At the r2SCAN+rVV10 level, PbRu2O6 [P-31m] shows a conventional cell volume (9 atoms) of 117.4 Å³. At the DFT (r2SCAN) level, tetragonal Nb$_{5}$V$_{2}$ [I4/mmm, no. 139] shows a cell volume V (14 atoms) of 238.0 Å³. According to DFT (LDA), hexagonal PtO$_{2}$ [P6$_{3}$mc, no. 186] has a cell volume (6 atoms) of 66.48 Å³. According to r2SCAN+rVV10, monoclinic C$_{2}$H$_{6}$N$_{6}$O$_{2}$ [Cc, no. 9] has a conventional cell volume of 553.0 Å³ and a number of formula units Z of 4. According to r2SCAN+D3(BJ)-ATM, K2AlF5 [P4/mmm] has a unit cell volume of 126.4 Å³ and a number of formula units Z of 1. At the DFT (PBEsol) level, tetragonal In$_{5}$P$_{2}$As$_{2}$Sb [I$\bar{4}$m2, no. 119] shows a cell volume of 564.1 Å³ and a number of formula units Z of 2. According to DFT (r2SCAN), hexagonal LuCuSi [P6$_{3}$mc, no. 186] has a unit-cell volume (6 atoms) of 102.6 Å³. At the RPBE level, tetragonal RuIrCuAl [P4mm, no. 99] shows a cell volume of 54.89 Å³ and a number of atoms in the cell of 4. At the MS-B86bl level, trigonal CaMn$_{2}$As$_{2}$ [P$\bar{3}$m1, no. 164] (remark: not the ground state) shows a conventional cell volume of 113.1 Å³ and a number of atoms in the cell of 5. At the hybrid DFT (HSE06) level, Cu5AgAl6Si11P20Se4 [P1] shows a cell volume (47 atoms) of 908.0 Å³. According to DFT (PBE), monoclinic AlPO$_{4}$ [Cc, no. 9] has a cell volume (24 atoms) of 389.3 Å³ and a volume per atom of 16.22 Å³. According to HSE06+D3, monoclinic V$_{2}$O$_{5}$ [C2/m, no. 12] has a conventional cell volume of 182.9 Å³ and a number of formula units Z of 2. At the DFT (r2SCAN) level, hexagonal Sc$_{3}$Ni$_{3}$BeSi$_{2}$ [P$\bar{6}$2m, no. 189] shows a unit cell volume of 128.4 Å³ and a number of atoms in the cell of 9. At the PET-MAD-S 1.6 (machine-learned potential) level, monoclinic Nb$_{4}$Co$_{3}$Ni$_{3}$Cu$_{2}$ [Pm, no. 6] shows a unit cell volume (Z = 1) of 153.8 Å³. At the PBE+D3(BJ) level, trigonal Sn$_{2}$S$_{3}$Se [P3m1, no. 156] shows a cell volume of 139.8 Å³, a number of formula units Z of 1 and a volume per atom of 23.30 Å³. At the PET-OMAD-S (machine-learned potential) level, orthorhombic AgSbSe [Pnma, no. 62] shows a conventional cell volume (12 atoms) of 340.9 Å³ and a volume per atom of 28.41 Å³. According to DFT (r2SCAN), tetragonal CaCdO$_{2}$ [P4/mmm, no. 123] has a unit cell volume (4 atoms) of 58.01 Å³. At the r2SCAN+D3 level, Yb [Fm-3m] shows a cell volume of 135.8 Å³ and a number of atoms in the cell of 4. According to r2SCAN0, orthorhombic RuGa$_{2}$ [Fddd, no. 70] has a cell volume (Z = 8) of 328.6 Å³. At the SevenNet-0 (machine-learned potential) level, hexagonal PbTaTe$_{3}$ [P6$_{3}$/mmc, no. 194] (remark: doubtful: it relaxed to a cell whose proportions differ from the given one's by over 8%) shows a volume of the conventional unit cell of 302.0 Å³ and a number of atoms in the cell of 10. At the AM05 level, BaIn2 [Imma] shows a unit cell volume (Z = 4) of 377.2 Å³ and a volume per atom of 31.43 Å³. According to DFT (PBEsol), cubic Cr$_{2}$Pt [Fd$\bar{3}$m, no. 227] has a volume of the unit cell (Z = 8) of 296.7 Å³. According to DFT (PBEsol), rhombohedral Y$_{4}$InN$_{5}$ [R$\bar{3}$m, no. 166] has a conventional cell volume (hexagonal axes, 30 atoms) of 418.1 Å³. According to DFT (r2SCAN), tetragonal CaMnAlIn$_{2}$ [P4/mmm, no. 123] (remark: not the ground state; doubtful) has a unit cell volume of 114.7 Å³ and a number of atoms in the cell of 5.